- O0.067Te0.933 (space group P3_121), random mixed crystal: r²SCAN+rVV10 (remark: The cell didn't keep the structure that is given, since its atoms moved up to 0.9 Å from their sites, so its values are those of a distorted form) bond length ⟨Te–Te⟩ 2.85 Å, mean bond length dav(Te–O) 2.04 Å
- In0.75Mo0.25N (space group P63mc), random alloy: r²SCAN (remark: The cell didn't keep the structure that is given, since its atoms moved up to 1.2 Å from their sites, so its values are those of a distorted form) mean bond length dav(In–N) 2.23 Å, mean bond length dav(Mo–N) 2.02 Å